Computed values

Within r2SCAN+rVV10 shifted to the HSE06 gap, NpCaRb2Te4 in P2/m is found to have a n∞ of 2.47, a high-frequency dielectric constant ε∞ of 6.12, a n(589 nm) of 2.73, a Δn (long-wavelength limit) of 0.281, a birefringence Δn at 589 nm of 0.535 and an energy at which direct absorption first reaches 1 per micrometre of 1.46 eV.
U2BiCs3S9 in P-3m1 was studied in r2SCAN shifted to the HSE06 gap with spin–orbit coupling, where its n∞ equals 3.20, its high-frequency dielectric constant ε∞ equals 10.2, its n(589 nm) equals 3.18, its Δn (long-wavelength limit) equals 0.130, its birefringence Δn at 589 nm equals 0.306 and its energy at which direct absorption first reaches 1 per micrometre equals 0.94 eV.
VBa2CsCl8 in P2/m was studied in r2SCAN+U+rVV10 shifted to the HSE06 gap, where its n∞ equals 1.73, its high-frequency dielectric constant ε∞ equals 3.00, its n(589 nm) equals 1.76, its Δn (long-wavelength limit) equals 0.027, its birefringence Δn at 589 nm equals 0.028 and its Abbe coefficient equals 30.
Y2MgHfO6 in P21/c was studied in r2SCAN shifted to the HSE06 gap, where its n∞ equals 1.95, its high-frequency dielectric constant ε∞ equals 3.81, its n(589 nm) equals 1.98, its Δn (long-wavelength limit) equals 0.046, its birefringence Δn at 589 nm equals 0.049 and its Abbe coefficient equals 49.
Within r2SCAN+U shifted to the HSE06 gap, MgTi3V5O16 in P1 is found to have a n∞ of 2.60, a high-frequency dielectric constant ε∞ of 6.76, a n(589 nm) of 1.81, a Δn (long-wavelength limit) of 0.273, a birefringence Δn at 589 nm of 0.384 and an energy at which direct absorption first reaches 1 per micrometre of 1.29 eV.
Within r2SCAN+rVV10 shifted to the HSE06 gap, AcPSe in I4mm is found to have a n∞ of 2.90, a high-frequency dielectric constant ε∞ of 8.42, a n(589 nm) of 3.13, a Δn (long-wavelength limit) of 0.049, a birefringence Δn at 589 nm of 0.141 and an energy at which direct absorption first reaches 1 per micrometre of 0.76 eV.
Within r2SCAN+U shifted to the HSE06 gap, Co3Se4O10Cl2 in C2/m is found to have a n∞ of 1.92, a high-frequency dielectric constant ε∞ of 3.70, a n(589 nm) of 1.97, a Δn (long-wavelength limit) of 0.181, a birefringence Δn at 589 nm of 0.203 and an Abbe coefficient of 30.
ZnCdK2F6 in Fm-3m was studied in r2SCAN shifted to the HSE06 gap, where its n∞ equals 1.47, its high-frequency dielectric constant ε∞ equals 2.16, its n(589 nm) equals 1.48, its Abbe coefficient equals 82, its energy at which direct absorption first reaches 1 per micrometre equals 7.44 eV and its calculated E_onset − Eg equals 1.84 eV.